## CdMo6Se8 (space group R-3, No. 148)
r2SCAN results
cell volume (hexagonal axes, Z = 3): 945.5 Å³

## In4Al2P2SbAs3 (space group Pm, No. 6)
PBEsol results
volume of the conventional unit cell (12 atoms): 315.3 Å³
volume per atom: 26.28 Å³

## Cu2HgSnSe3S (space group Cm, No. 8)
SOGGA results
unit cell volume: 368.2 Å³
number of formula units Z: 2

## Sr2RuPbO6 (space group P4/mmm, No. 123)
SevenNet-l3i5 (machine-learned potential) results
unit cell volume: 142.3 Å³
number of formula units Z: 1
volume per atom: 14.23 Å³

## PtPd2Cu (space group P4/mmm)
r²SCAN+rVV10 results
cell volume (Z = 1): 56.15 Å³
volume per atom: 14.04 Å³

## P2S3 (space group Pnma)
HSE06+D3 results
unit cell volume: 379.0 Å³
number of atoms in the cell: 20

## NaNi3O4 (space group Immm)
r²SCAN+U results
cell volume V: 298.9 Å³
number of atoms in the cell: 32

## Mg2MoSe3 (space group P1)
r²SCAN+rVV10 results
conventional cell volume: 1459 Å³
number of atoms in the cell: 72
volume per atom: 20.26 Å³

## BaCu4O5 (space group C2/m)
r2SCAN results
unit cell volume: 1030 Å³
number of formula units Z: 8

## Ba2ThMn2As4 (space group R-3m, No. 166)
r2SCAN results
unit-cell volume (hexagonal axes): 762.2 Å³
number of atoms in the cell: 27

## chalcopyrite CuInS2 (space group I-42d)
PET-OMAD-S (machine-learned potential) results
volume of the unit cell: 332.3 Å³
number of atoms in the cell: 16

## SnZrS3Te (space group P3m1, No. 156)
r²SCAN+rVV10 results
unit cell volume (Z = 1): 151.9 Å³

## VGeSi (space group Fdd2, No. 43)
AM05 results
volume of the unit cell: 319.9 Å³
number of formula units Z: 8

## PbSrTi2O6 (space group Amm2, No. 38)
PBEsol results
unit cell volume: 241.2 Å³
number of formula units Z: 2
volume per atom: 12.06 Å³

## Pb4ZnSe2Te3 (space group I4mm, No. 107)
HSE06 results
cell volume: 618.1 Å³
number of formula units Z: 2

## GaAlN2 (space group Pm, No. 6)
LDA results
unit cell volume: 171.1 Å³
number of formula units Z: 4

## Cs2LiAsBr6 (space group Fm-3m, No. 225)
r²SCAN+rVV10 results
volume of the conventional unit cell (Z = 4): 1244 Å³
volume per atom: 31.09 Å³

## WCu2Ag (space group P4/mmm, No. 123)
vdW-DF3-opt1 results
volume of the unit cell: 55.47 Å³
number of atoms in the cell: 4

## NiMnO(AsO4) (space group C2/c, No. 15)
PBE+U results
cell volume V (32 atoms): 387.5 Å³
volume per atom: 12.11 Å³

## ScLuAl2O6 (space group I-42m, No. 121)
MACE-MPA-0+D3(BJ) (machine-learned potential) results
unit-cell volume: 190.4 Å³
number of atoms in the cell: 20

## PbSb2Te4 (space group R-3m, No. 166)
rev-vdW-DF2 results
cell volume (hexagonal axes, 21 atoms): 692.4 Å³

## 4H-SnS2 (space group P63mc)
CHGNet 0.3.0+D3(BJ) (machine-learned potential) results
volume of the conventional unit cell: 134.9 Å³
number of formula units Z: 2

## Na3MnO4 (space group Pmn21, No. 31)
r2SCAN results
volume of the unit cell (16 atoms): 231.4 Å³
volume per atom: 14.46 Å³

## Ca2Ag5 (space group Ibam, No. 72)
r2SCAN results
unit cell volume (Z = 4): 607.9 Å³